Calculated properties

Q: What does PET-MAD-S 1.6+D3(BJ) (machine-learned potential) give for ThSe$_2$Cl$_2$ (space group C2/m, monoclinic)?
A: The unit cell volume (Z = 4) is 603.7 Å³.

Task: estimate the PBE+D4 result for Cd$_3$ZnTe$_2$Se$_2$ (space group Pm, monoclinic).
Answer: cell volume 241.8 Å³ and number of formula units Z 1

Task: estimate the PBEsol result for Ti$_2$PdAl$_3$ (space group R-3m, rhombohedral).
Answer: unit cell volume (hexagonal axes) 278.4 Å³ and number of formula units Z 3

Task: estimate the r2SCAN result for RePt$_3$ (space group P6$_3$/mmc, hexagonal).
Answer: unit cell volume 120.6 Å³ and number of formula units Z 2

Q: What does LDA give for CaSnZnO$_3$ (space group P4mm, tetragonal)?
A: The unit cell volume (12 atoms) is 172.9 Å³.

Task: estimate the r2SCAN result for BaInBO$_3$F$_2$ (space group P6$_3$/m, hexagonal).
Answer: conventional cell volume 213.2 Å³, number of formula units Z 2 and volume per atom 13.32 Å³

Q: What does r2SCAN give for NaAs (space group P4/mmm, tetragonal)?
A: The cell volume V (Z = 1) is 39.48 Å³.

Task: estimate the r2SCAN result for X2-Sc2SiO5 (space group C2/c).
Answer: unit cell volume 750.1 Å³ and number of atoms in the cell 64

Task: estimate the PBE result for Mo$_2$Ag$_2$Cu (space group I4mm, tetragonal).
Answer: cell volume (10 atoms) 155.9 Å³

Task: estimate the r²SCANh result for BaAu2SiSe4 (space group I222).
Answer: conventional cell volume 445.4 Å³, number of formula units Z 2 and volume per atom 27.84 Å³

Task: estimate the r²SCAN+rVV10 result for ZrNiCuAl (space group F-43m, cubic).
Answer: volume of the conventional unit cell 229.5 Å³ and number of atoms in the cell 16

Task: estimate the PBEsol result for AuCu$_2$Sn (space group P3m1, trigonal).
Answer: unit cell volume 65.54 Å³ and number of formula units Z 1

Q: What does r2SCAN give for LaNi$_4$Ag (space group F-43m, cubic)?
A: The conventional cell volume (24 atoms) is 355.0 Å³.

Q: What does r²SCAN+rVV10 give for ordered SrI$_{1.5}$Br$_{0.5}$ (space group C2/m, monoclinic)?
A: The conventional cell volume is 995.8 Å³ and the number of atoms in the cell is 24.

Task: estimate the r2SCAN result for YScO$_3$ (space group R-3, rhombohedral).
Answer: conventional cell volume (hexagonal axes) 391.2 Å³, number of formula units Z 6 and volume per atom 13.04 Å³

Q: What does MACE-MPA-0 (machine-learned potential) give for CdHg$_3$Zn$_4$Se$_8$ (space group R3m, rhombohedral)?
A: The unit cell volume (hexagonal axes) is 1300 Å³ and the number of atoms in the cell is 48.

Task: estimate the PBE result for ordered Cs$_{0.5}$Li$_{0.5}$Te (space group P6$_3$/mmc, hexagonal).
Answer: unit cell volume 332.8 Å³ and number of atoms in the cell 8

Q: What does GFN1-xTB (tight binding) give for ordered Si$_{0.5}$Ge$_{0.5}$ (space group R3m, rhombohedral)?
A: The cell volume V (hexagonal axes, 54 atoms) is 1250 Å³ and the volume per atom is 23.16 Å³.

Q: What does r2SCAN give for Y$_3$Zn$_2$Al$_2$Si$_4$As (space group R3m, rhombohedral)?
A: The unit-cell volume (hexagonal axes) is 742.3 Å³, the number of atoms in the cell is 36 and the volume per atom is 20.62 Å³.

Q: What does PET-MAD-S 1.6 (machine-learned potential) give for cubic BaCl$_2$ (space group Fm-3m, cubic)?
A: The cell volume is 395.3 Å³ and the number of atoms in the cell is 12.

Task: estimate the r²SCANh result for PbLa$_3$Mo$_6$O$_{24}$ (space group P1, triclinic).
Answer: cell volume V (Z = 2) 1015 Å³

Q: What does r2SCAN give for Ba$_6$Rh$_2$Ag (space group P-31m, trigonal)?
A: The volume of the unit cell is 403.7 Å³ and the number of atoms in the cell is 9.

Task: estimate the r²SCAN+rVV10 result for Mn$_5$Ni$_8$Ge$_3$ (space group Pm-3m, cubic).
Answer: volume of the conventional unit cell (16 atoms) 192.3 Å³ and volume per atom 12.02 Å³

Task: estimate the PBE+D3(BJ) result for LaIBr (space group P-6m2, hexagonal).
Answer: unit-cell volume (6 atoms) 215.3 Å³